DFT results

Q: What does r2SCAN+rVV10 give for triclinic Nd$_{2}$(C$_{4}$H$_{4}$O$_{4}$)$_{2}$(C$_{2}$O$_{4}$)·2H$_{2}$O in No. 2?
A: The unit cell volume is 369.0 Å³ and the number of atoms in the cell is 38.

Q: What does LDA give for trigonal ScGe$_{2}$SbS$_{5}$ in No. 156?
A: The unit cell volume is 182.3 Å³ and the number of formula units Z is 1.

Q: What does r2SCAN give for PtO(OH)2 in P212121?
A: The unit cell volume is 201.6 Å³ and the number of formula units Z is 4.

Q: What does r2SCAN give for cubic copper silver phosphide (CuAg$_{7}$P$_{4}$) in No. 215?
A: The unit cell volume (12 atoms) is 215.1 Å³.

Task: estimate the r2SCAN result for TiWMn4 in F-43m.
Answer: unit cell volume (Z = 4) 293.9 Å³ and volume per atom 12.25 Å³

Q: What does MEAM (force field) give for D03-ordered Fe$_{3}$Al?
A: The unit cell volume (Z = 4) is 190.9 Å³.

Q: What does LDA give for monoclinic Rb$_{2}$CaZn$_{2}$SeS$_{3}$ in No. 8?
A: The unit cell volume is 431.9 Å³ and the number of atoms in the cell is 18.

Q: What does r2SCAN give for monoclinic LaYSbBi in No. 8?
A: The unit cell volume (Z = 2) is 267.0 Å³ and the volume per atom is 33.37 Å³.

Task: estimate the SevenNet-l3i5 (machine-learned potential) result for Mo4CuAl3 in P3m1.
Answer: unit cell volume (Z = 1) 125.6 Å³

Task: estimate the r2SCAN+rVV10 result for CuAuTe3 in P3m1.
Answer: unit cell volume (5 atoms) 129.3 Å³

Task: estimate the r2SCAN+rVV10 result for orthorhombic palladium tin silicide (Pd$_{4}$SnSi) in No. 26.
Answer: unit cell volume (12 atoms) 188.3 Å³

Task: estimate the r2SCAN+rVV10 result for half-Heusler TiPtSb.
Answer: unit cell volume 240.0 Å³, number of atoms in the cell 12 and volume per atom 20.00 Å³